Simulation summary

chalcopyrite silver aluminum selenide was studied in r²SCAN, where its electron DOS effective mass equals 0.17 m₀, its effective conduction band density of states (300 K) equals 1.7e+18 per cm³, its energy separation between the two lowest conduction bands equals 1.04 eV, its effective hole mass equals 1.3 m₀, its density of states effective mass of holes equals 1.7 m₀ and its effective density of states at the valence band edge at 300 K equals 5.5e+19 per cm³. Within GGA-PBEsol, ordered In<sub>0.2</sub>Ga<sub>0.8</sub>As in I-4m2, no. 119 is found to have a mean atomic volume of 23.7 Å³/atom. Positive charge carriers (holes) in YMgGa in P-62m, no. 189 was studied in HSE06 with spin–orbit coupling, where its peak τ-scaled power factor σS²/τ at 300 K equals 2.6 ×10¹⁰ W/(m K² s), its peak τ-scaled power factor σS²/τ at 600 K equals 8.5 ×10¹⁰ W/(m K² s) and its peak τ-scaled power factor σS²/τ at 900 K equals 11 ×10¹⁰ W/(m K² s). YInSn<sub>2</sub>Br<sub>8</sub> in P2/m, no. 10 was studied in r2SCAN with spin–orbit coupling, where its r2SCAN E<sub>g</sub> w/ SOC equals 1.96 eV. Within rVV10, ZrMoS<sub>2</sub>Te<sub>2</sub> in Cm, no. 8 is found to have a D(E) averaged from about 0.4 eV below to about 0.4 eV above E<sub>F</sub> of 0.668 states/eV per atom. Within r²SCAN, Sr2Ag3InSn4 in P-4m2 is found to have an optical absorption per unit volume of a small spherical particle in water between 400 and 700 nm of 15 μm²/μm³ and an optical absorption per unit volume of a small spherical particle in water between 700 and 1350 nm of 6.6 μm²/μm³. The (100) surface of Sr2CuO2ClI in I4mm (9.9 Å film) was studied in r²SCAN, where its mean distance to the closest neighbouring atom equals 2.411 Å, its film thickness (nucleus to nucleus) equals 9.025 Å and its minimum nearest-neighbour distance equals 1.901 Å. Within r²SCAN, Ni2Co2Te5 in P-1 is found to have a N(E<sub>F</sub>) with SOC of 0.56 per eV per atom.